Simulation summary

crystal, space group, theory, result
orthorhombic PdCo₆Rh, Amm2, PBEsol+DMFT, Sommerfeld coefficient γ 124.00 mJ/(mol K²)
orthorhombic Co₂Sc₃Si₃, Cmcm, DFT-r2SCAN, isobaric heat capacity at 300 K 180.8 J/(mol K); gravimetric heat capacity (T = 300 K) 0.537 kJ/(kg K); Cel 2.4 J/(mol K)